{"formula": "Ga2Sr3P4", "sg": "#15", "case": "phosphorus self-interstitial (P_i)", "xc": "HSE06", "transition level above valence band (+1/0) [eV]": 0.56, "transition level below conduction band (+1/0) [eV]": 1.22, "transition level above valence band (0/-1) [eV]": 0.69, "transition level below conduction band (0/-1) [eV]": 1.08}
{"formula": "Tb2PdAg", "sg": "P4/mmm", "xc": "r²SCAN", "volume [Å³ per atom]": 22.6}
{"formula": "ThY7N8", "sg": "#123", "xc": "r²SCAN", "magnetic moment [μB per atom]": 0.00}
{"formula": "PbCaRbF7", "sg": "#63", "xc": "r²SCAN", "energy above hull [meV/atom]": 0.0, "cohesive energy [eV/atom]": 4.17, "density [g/cm³]": 4.60, "formation energy with spin-orbit coupling [eV/atom]": -2.965}
{"formula": "Cmcm FeAl6(001) on Pnma ZrPtGe(100)", "xc": "r²SCAN+rVV10", "work of separation [J/m²]": 3.70, "shortest distance across [Å]": 2.46, "contact potential [eV]": 0.72}
{"formula": "RbBSe3", "sg": "#14", "case": "phosphorus replacing selenium (P_Se), site 4e at 0.44 0.68 0.68", "xc": "r²SCAN+rVV10 with HSE06 band edges", "emission width at 300 K (electron capture at charge 0) [eV]": 0.56}
{"formula": "spinel Mn2ZnO4", "xc": "revPBE", "lattice constant a [Å]": 5.763, "lattice constant c [Å]": 9.632, "experiment": "a = 5.74, c = 9.15 Å (hetaerolite)"}
{"formula": "Ni3CoRhNb", "sg": "#160", "xc": "GGA-PBEsol", "remark": "not the ground state", "magnetic moment [μB per atom]": 0.29}
{"formula": "NiFe3As4", "sg": "#6", "xc": "r²SCAN", "plasma frequency [eV]": 2.14, "rms Fermi velocity [×10⁵ m/s]": 3.34, "resistivity times mean free path [×10⁻¹⁶ Ω m²]": 39.7, "lowest plasma frequency [eV]": 1.82, "highest plasma frequency [eV]": 2.37, "resistivity times mean free path along best axis [×10⁻¹⁶ Ω m²]": 33.7}
{"formula": "4H-SiC/Ga0.9Mg0.1O1.45 interface", "xc": "r²SCAN with hybrid band edges", "remark": "a learned potential made the glass; this method failed a lab check: barrier for electrons", "electron barrier [eV]": -0.819}
{"formula": "baddeleyite (ZrO2)", "case": "nitrogen replacing oxygen adjacent to germanium replacing zirconium (N_O–Ge_Zr)", "xc": "HSE06", "remark": "the host may rearrange around Ge_Zr–N_O(+7); Ge_Zr–N_O(+7) may not be converged", "net spin moment (charge +7) [μB]": 0}
{"formula": "CaPdIn", "sg": "Pnma", "case": "dilute Cu solute", "xc": "r²SCAN", "remark": "it replaces Pd", "heat of solution at saturation [eV]": 0.10, "change of volume [Å³ per solute atom]": -1.6}